Simulation summary

When monoclinic AlVO3 [P21/m, #11] (evaluated at temperature T = 600 K) is calculated with r²SCAN+U, the a-axis lattice thermal conductivity of a single 100 nm grain is 6.9 W m-1 K-1, the lattice thermal conductivity along the b axis within a single 100 nm grain is 11 W m-1 K-1 and the single-grain lattice thermal conductivity κ_l (c axis, 100 nm grain) is 6.3 W m-1 K-1.
When orthorhombic Ba2MnSe3 [Pnma, #62] is calculated with r²SCAN+rVV10, the rms displacement of Se along the a axis at 298 K is 0.106 angstrom, the √⟨u_b²⟩ of Se at 298 K is 0.103 angstrom and the r.m.s. amplitude of thermal vibration of Se along the c-axis at T = 298 K is 0.105 angstrom.
We ran r2SCAN on tetragonal Y2ScRh5Si2 [P4/mbm, #127] and found that its imaginary part of the interband dielectric function at 0.5 eV is 79, its imaginary part of the interband dielectric function at 0.75 eV is 44, its imaginary part of the interband dielectric function at 1 eV is 27, its imaginary part of the interband dielectric function at 1.25 eV is 19, its imaginary part of the interband dielectric function at 1.5 eV is 16 and its imaginary part of the interband dielectric function at 2 eV is 11.
When triclinic C15H12N4 [P-1, #2] is calculated with r²SCAN+rVV10, the E_hull is 247 meV per atom, the cohesive energy (E_coh) is 5.19 eV/atom and the calculated density is 1.39 g cm⁻³.
When cubic NaClO3 (sodium chlorate) [P213, #198] is calculated with r²SCAN shifted to the HSE06 gap, the energy at which direct absorption first reaches 10 per micrometre is 7.52 eV, the linear absorption coefficient (direct transitions, 589 nm) is 0.00 per μm and the η_max of an ideal 0.5 μm thick solar cell (direct transitions only) is 0.0 %.
When the Te self-interstitial in monoclinic V2Te2O9 [P21/c, #14] is calculated with HSE06, the (4+/3+) transition level above the valence band is 1.59 eV and the (4+/3+) transition level below the conduction band is 1.64 eV.
When amorphous Ta0.66Ti0.25La0.09O2.285 is calculated with r2SCAN (remark: a learned potential made the glass), the total dielectric constant (electronic + ionic) is 20.638.
When PtAu5 [Cmmm] is calculated with r2SCAN, the Fermi-level density of states is 0.30 per eV per atom.
When tetragonal Sr4CdS5 [I4/mmm, #139] is calculated with r2SCAN, the frequency of the lowest Γ-point optical mode (negative values denote imaginary frequencies) is -85.01 cm-1, the direction-averaged optical dielectric constant is 4.968, the long-wavelength index of refraction (isotropic average) is 2.229 and the optical anisotropy Δn (n_e − n_o) is -0.029.
We ran r2SCAN on tetragonal CrPd3 [I4/mmm, #139] and found that its width of the hyperbolic frequency range is 0.00 eV and its interband ε_2 averaged over 800–2500 nm is 45.
When orthorhombic Ru3IrO8 [Immm, #71] is calculated with r2SCAN, the ruthenium 4d occupation number per atom is 6.0, the normalized first moment of the occupied Ru 4d projected density of states about E_F is -3.17 eV, the iridium 5d occupation number per atom is 6.6, the normalized first moment of the occupied Ir 5d projected density of states about E_F is -3.74 eV, the oxygen 2p occupation number per atom is 4.8 and the normalized first moment of the occupied O 2p projected density of states about E_F is -5.07 eV.
We ran r²SCAN+rVV10 on CuZn(110) on top of C(001) (diamond type) (remark: this method failed its lab check) and found that its work of separation is 3.11 J m-2, its effective work of adhesion min(W_sep, 2γ_metal) is 3.11 J m-2 and its contact angle θ is 22 degrees.
We ran r2SCAN on tetragonal TiTa2Mn3 [P4/mmm, #123] and found that its μ_0M_s is 0.075 T and its spin polarization of the density of states at the Fermi level is -52 %.
We ran r2SCAN on tetragonal Y2Ru3Si5 [P4/mnc, #128] and found that its yttrium 4d density of states at the Fermi energy per eV per yttrium atom is 0.28, its ruthenium 4d density of states at the Fermi energy per eV per ruthenium atom is 0.33 and its silicon 3p density of states at the Fermi energy per eV per silicon atom is 0.13.
We ran HSE06 on cubic Mo4GeSn3 [P-43m, #215] and found that its frequency of the lowest Γ-point optical mode (negative values denote imaginary frequencies) is -42.47 cm-1.
When trigonal LiCaGaF6 [P-31c, #163] is calculated with r²SCAN shifted to the HSE06 gap, the energy at which direct absorption first reaches 1 per micrometre is 9.30 eV, the calculated absorption onset relative to the band gap is 0.14 eV, the energy at which direct absorption first reaches 10 per micrometre is 9.73 eV, the linear absorption coefficient (direct transitions, 589 nm) is 0.00 per μm and the η_max of an ideal 0.5 μm thick solar cell (direct transitions only) is 0.0 %.